Calculated properties

According to DFT (r2SCAN), orthorhombic Zr2Ir2Zn in Immm has a wavelength (dip in reflectance) of 540 nm and a reflectance (dip in reflectance) of 41 %.

According to DFT (r2SCAN), tetragonal SrRuOsP2 in I-4m2 has a wavelength (dip in reflectance) of 510 nm and a reflectance (dip in reflectance) of 36 %.

According to DFT (r2SCAN), Ta4AlC3 in P63/mmc has a wavelength (dip in reflectance) of 410 nm and a reflectance (dip in reflectance) of 41 %.

At the DFT (r2SCAN) level, tetragonal ZrPdAs2 in P4/nmm shows a wavelength (dip in reflectance) of 520 nm and a reflectance (dip in reflectance) of 54 %.

At the DFT (r2SCAN) level, tetragonal Sr2MgAu3Ge4 in P-4m2 shows a wavelength (dip in reflectance) of 440 nm and a reflectance (dip in reflectance) of 39 %.

At the DFT (r2SCAN) level, tetragonal V8Rh in I4/mmm shows a wavelength (dip in reflectance) of 480 nm and a reflectance (dip in reflectance) of 54 %.

According to DFT (r2SCAN), orthorhombic Sc5Ru6Sn in Cmmm has a wavelength (dip in reflectance) of 680 nm and a reflectance (dip in reflectance) of 33 %.

According to DFT (r2SCAN), Y2Ru5GeB2 in P4/mbm has a wavelength (dip in reflectance) of 520 nm and a reflectance (dip in reflectance) of 40 %.